First-principles data

Compound	Symmetry	Theory	E_f [eV/atom]
Co3Ge4	C2/m, No. 12	DFT-r2SCAN	-0.01
GaNi3	I4/mmm, No. 139	DFT-PBEsol	-0.30
GaTa	P4/mmm, No. 123	DFT-r2SCAN	-0.15
CuNi4Pd5	P4/m, No. 83	DFT-r2SCAN	0.01
STe2Zn3	Cmc21, No. 36	vdW-DF-C09	-0.46
Ga6N	Immm, No. 71	DFT-HSE06	0.08
BaO3Sr2	Immm, No. 71	DFT-r2SCAN	-2.88
HfPd9Zr2	P4/mmm, No. 123	DFT-r2SCAN	-0.83